Calculated properties

When Fe12O13 [P1, triclinic] (evaluated at temperature T = 300 K) is calculated with r²SCAN+U, the cutoff frequency for 50% of the phonon heat transport in 100 nm grains is 74 cm⁻¹ and the cutoff frequency for 90% of the phonon heat transport in 100 nm grains is 185 cm⁻¹.
We ran r²SCAN on CaPdF6 [R-3, rhombohedral] (evaluated at temperature T = 300 K) and found that its cutoff frequency for 50% of the phonon heat transport in 100 nm grains is 42 cm⁻¹ and its cutoff frequency for 90% of the phonon heat transport in 100 nm grains is 258 cm⁻¹.
When ZnNi9O10 [P-1, triclinic] (evaluated at temperature T = 600 K) is calculated with r²SCAN+U, the cutoff frequency for 50% of the phonon heat transport in 100 nm grains is 113 cm⁻¹ and the cutoff frequency for 90% of the phonon heat transport in 100 nm grains is 282 cm⁻¹.
We ran r²SCAN on CdBe2Se3 [Fdd2] (at 300 K) and found that its cutoff frequency for 50% of the phonon heat transport in 100 nm grains is 47 cm⁻¹ and its cutoff frequency for 90% of the phonon heat transport in 100 nm grains is 156 cm⁻¹.
We ran r²SCAN on In2MoO6 [P42/mnm] (at 600 K) and found that its cutoff frequency for 50% of the phonon heat transport in 100 nm grains is 97 cm⁻¹ and its cutoff frequency for 90% of the phonon heat transport in 100 nm grains is 208 cm⁻¹.
When CaMg3O4 [Cmmm] (at 300 K) is calculated with r²SCAN, the cutoff frequency for 50% of the phonon heat transport in 100 nm grains is 176 cm⁻¹ and the cutoff frequency for 90% of the phonon heat transport in 100 nm grains is 382 cm⁻¹.
When Na2Cu2Si4O11 [P-1, triclinic] (evaluated at temperature T = 600 K) is calculated with r²SCAN, the cutoff frequency for 50% of the phonon heat transport in 100 nm grains is 84 cm⁻¹ and the cutoff frequency for 90% of the phonon heat transport in 100 nm grains is 478 cm⁻¹.
We ran r²SCAN+rVV10 on HfSnS4 [P2/m, monoclinic] (evaluated at temperature T = 600 K) and found that its cutoff frequency for 50% of the phonon heat transport in 100 nm grains is 55 cm⁻¹ and its cutoff frequency for 90% of the phonon heat transport in 100 nm grains is 129 cm⁻¹.
We ran r²SCAN on YMoN3 [Ama2, orthorhombic] (evaluated at temperature T = 600 K) and found that its cutoff frequency for 50% of the phonon heat transport in 100 nm grains is 90 cm⁻¹ and its cutoff frequency for 90% of the phonon heat transport in 100 nm grains is 395 cm⁻¹.
When La4FeOS6 [Cm, monoclinic] (evaluated at temperature T = 300 K) is calculated with r²SCAN, the cutoff frequency for 50% of the phonon heat transport in 100 nm grains is 37 cm⁻¹ and the cutoff frequency for 90% of the phonon heat transport in 100 nm grains is 141 cm⁻¹.
When Cu3V2O8 [P21/c] (at 300 K) is calculated with r²SCAN, the cutoff frequency for 50% of the phonon heat transport in 100 nm grains is 72 cm⁻¹ and the cutoff frequency for 90% of the phonon heat transport in 100 nm grains is 228 cm⁻¹.
When Ba2Gd2Si4O13 [C2/c, monoclinic] (evaluated at temperature T = 600 K) is calculated with r²SCAN, the cutoff frequency for 50% of the phonon heat transport in 100 nm grains is 55 cm⁻¹ and the cutoff frequency for 90% of the phonon heat transport in 100 nm grains is 407 cm⁻¹.
When RuGa3 [P42/mnm] (at 600 K) is calculated with r²SCAN, the cutoff frequency for 50% of the phonon heat transport in 100 nm grains is 67 cm⁻¹ and the cutoff frequency for 90% of the phonon heat transport in 100 nm grains is 196 cm⁻¹.
When CdBeS2 [P-4m2, tetragonal] (evaluated at temperature T = 300 K) is calculated with r²SCAN, the cutoff frequency for 50% of the phonon heat transport in 100 nm grains is 87 cm⁻¹ and the cutoff frequency for 90% of the phonon heat transport in 100 nm grains is 235 cm⁻¹.
We ran r²SCAN on chalcopyrite BeSiN2 (evaluated at temperature T = 300 K) and found that its cutoff frequency for 50% of the phonon heat transport in 100 nm grains is 284 cm⁻¹ and its cutoff frequency for 90% of the phonon heat transport in 100 nm grains is 545 cm⁻¹.
When BaN [C2/m] (at 300 K) is calculated with r²SCAN+rVV10, the cutoff frequency for 50% of the phonon heat transport in 100 nm grains is 49 cm⁻¹.
When Sr2TmTaO6 [P21/c, monoclinic] (evaluated at temperature T = 300 K) is calculated with r²SCAN, the cutoff frequency for 50% of the phonon heat transport in 100 nm grains is 77 cm⁻¹ and the cutoff frequency for 90% of the phonon heat transport in 100 nm grains is 275 cm⁻¹.
When AgCuCdSnSe4 [I-4] (at 300 K) is calculated with r²SCAN+rVV10, the cutoff frequency for 50% of the phonon heat transport in 100 nm grains is 29 cm⁻¹ and the cutoff frequency for 90% of the phonon heat transport in 100 nm grains is 91 cm⁻¹.
When Ca3Ga2Sn2SiO12 [I41/acd, tetragonal] (evaluated at temperature T = 300 K) is calculated with r²SCAN, the cutoff frequency for 50% of the phonon heat transport in 100 nm grains is 80 cm⁻¹ and the cutoff frequency for 90% of the phonon heat transport in 100 nm grains is 215 cm⁻¹.
When CsPO2S [P-1] (at 300 K) is calculated with r²SCAN+rVV10, the cutoff frequency for 50% of the phonon heat transport in 100 nm grains is 22 cm⁻¹.
We ran r²SCAN+rVV10 on CaMg2SbAs [P3m1, trigonal] (evaluated at temperature T = 600 K) and found that its cutoff frequency for 50% of the phonon heat transport in 100 nm grains is 65 cm⁻¹ and its cutoff frequency for 90% of the phonon heat transport in 100 nm grains is 130 cm⁻¹.
We ran r²SCAN on CuMgRhO4 [Imma] (at 300 K) and found that its cutoff frequency for 50% of the phonon heat transport in 100 nm grains is 96 cm⁻¹ and its cutoff frequency for 90% of the phonon heat transport in 100 nm grains is 240 cm⁻¹.
When Cs3InO3 [P21/c, monoclinic] (evaluated at temperature T = 300 K) is calculated with r²SCAN+rVV10, the cutoff frequency for 50% of the phonon heat transport in 100 nm grains is 27 cm⁻¹ and the cutoff frequency for 90% of the phonon heat transport in 100 nm grains is 162 cm⁻¹.
We ran r²SCAN on Ca3In2P4 [Pnnm, orthorhombic] (evaluated at temperature T = 300 K) and found that its cutoff frequency for 50% of the phonon heat transport in 100 nm grains is 55 cm⁻¹ and its cutoff frequency for 90% of the phonon heat transport in 100 nm grains is 216 cm⁻¹.
We ran r²SCAN on MoN2 [P63/mmc, hexagonal] (evaluated at temperature T = 300 K) and found that its cutoff frequency for 50% of the phonon heat transport in 100 nm grains is 205 cm⁻¹ and its cutoff frequency for 90% of the phonon heat transport in 100 nm grains is 304 cm⁻¹.
We ran r²SCAN+rVV10 on TlTbSe2 [R-3m, rhombohedral] (evaluated at temperature T = 600 K) and found that its cutoff frequency for 50% of the phonon heat transport in 100 nm grains is 52 cm⁻¹ and its cutoff frequency for 90% of the phonon heat transport in 100 nm grains is 146 cm⁻¹.
When half-Heusler ErNiSb (evaluated at temperature T = 600 K) is calculated with r²SCAN, the cutoff frequency for 50% of the phonon heat transport in 100 nm grains is 79 cm⁻¹ and the cutoff frequency for 90% of the phonon heat transport in 100 nm grains is 147 cm⁻¹.
When SrAl2S4 [Cccm, orthorhombic] (evaluated at temperature T = 600 K) is calculated with r²SCAN, the cutoff frequency for 50% of the phonon heat transport in 100 nm grains is 109 cm⁻¹ and the cutoff frequency for 90% of the phonon heat transport in 100 nm grains is 282 cm⁻¹.
When SrAl4Sb2O12 [I4/m, tetragonal] (evaluated at temperature T = 600 K) is calculated with r²SCAN, the cutoff frequency for 50% of the phonon heat transport in 100 nm grains is 104 cm⁻¹ and the cutoff frequency for 90% of the phonon heat transport in 100 nm grains is 376 cm⁻¹.
When Tb2Cu(SO4)2(OH)4 [P21/c, monoclinic] (evaluated at temperature T = 300 K) is calculated with r²SCAN, the cutoff frequency for 50% of the phonon heat transport in 100 nm grains is 54 cm⁻¹ and the cutoff frequency for 90% of the phonon heat transport in 100 nm grains is 141 cm⁻¹.
When ordered Sn0.5Ge0.5S [Pmc21, orthorhombic] (evaluated at temperature T = 600 K) is calculated with r²SCAN+rVV10, the cutoff frequency for 50% of the phonon heat transport in 100 nm grains is 56 cm⁻¹ and the cutoff frequency for 90% of the phonon heat transport in 100 nm grains is 123 cm⁻¹.
When TiFeRhGa [F-43m, cubic] (evaluated at temperature T = 300 K) is calculated with r²SCAN, the cutoff frequency for 50% of the phonon heat transport in 100 nm grains is 130 cm⁻¹ and the cutoff frequency for 90% of the phonon heat transport in 100 nm grains is 227 cm⁻¹.